First-principles data

CaIrAl4 in Pmma
functional: r2SCAN
σ_abs/V for a small spherical nanoparticle in water at λ = 400–700 nm: 10 μm²/μm³
σ_abs/V for a small spherical nanoparticle in water at λ = 700–1350 nm: 5.5 μm²/μm³

TaCoB2 in Pnma
functional: r2SCAN
σ_abs/V for a small spherical nanoparticle in water at λ = 400–700 nm: 13 μm²/μm³
σ_abs/V for a small spherical nanoparticle in water at λ = 700–1350 nm: 4.5 μm²/μm³

CaPd6Bi4 in #187
functional: r2SCAN
σ_abs/V for a small spherical nanoparticle in water at λ = 400–700 nm: 22 μm²/μm³
σ_abs/V for a small spherical nanoparticle in water at λ = 700–1350 nm: 5.7 μm²/μm³

Ca5YGa6 in #71
functional: r2SCAN
σ_abs/V for a small spherical nanoparticle in water at λ = 400–700 nm: 19 μm²/μm³
σ_abs/V for a small spherical nanoparticle in water at λ = 700–1350 nm: 6.5 μm²/μm³

Mg3IrGa3Ge2 in #189
functional: r2SCAN
σ_abs/V for a small spherical nanoparticle in water at λ = 400–700 nm: 10 μm²/μm³
σ_abs/V for a small spherical nanoparticle in water at λ = 700–1350 nm: 5.8 μm²/μm³

PdAuIn2 in #164
functional: r2SCAN
σ_abs/V for a small spherical nanoparticle in water at λ = 400–700 nm: 20 μm²/μm³
σ_abs/V for a small spherical nanoparticle in water at λ = 700–1350 nm: 3.4 μm²/μm³

Sc4Cu3Au in #47
functional: r2SCAN
σ_abs/V for a small spherical nanoparticle in water at λ = 400–700 nm: 27 μm²/μm³
σ_abs/V for a small spherical nanoparticle in water at λ = 700–1350 nm: 8.8 μm²/μm³

YScAgZn in F-43m
functional: r2SCAN
σ_abs/V for a small spherical nanoparticle in water at λ = 400–700 nm: 23 μm²/μm³
σ_abs/V for a small spherical nanoparticle in water at λ = 700–1350 nm: 8.8 μm²/μm³